First-principles data

r2SCAN+rVV10 run on Sr5Sb3O (space group I4/mcm) finished: net moment per formula unit = 0.00 μB
r2SCAN+rVV10 run on AgBi2GaO5 (space group P21) finished: total magnetic moment per formula unit = 0.00 μB
PBEsol run on VCoFe6Pt2Ni6 (space group Cm, #8) (remark: doubtful; another spin order may be lower) finished: total spin moment = 18.35 μB per formula unit
r2SCAN run on Nb2Fe3Pt3 (space group Pmmm, #47) (remark: another spin order may be lower) finished: net moment = 4.04 μB per formula unit
PBEsol+SOC run on MgPt2Co (space group C2/m, #12) (remark: another spin order may be lower) finished: total spin moment = 2.11 μB/formula unit
r2SCAN run on TiVO3 (space group R3c, #161) (remark: other calculations of this phase find no net moment) finished: magnetic moment per formula unit = 3.00 μB
PBEsol run on ScTiOs2 (space group Fm-3m, #225) finished: magnetic moment = 0.00 μB/formula unit
r2SCAN+rVV10 run on Ca5Sn3H (space group I4/mcm, #140) finished: total magnetic moment = 0.57 μB/formula unit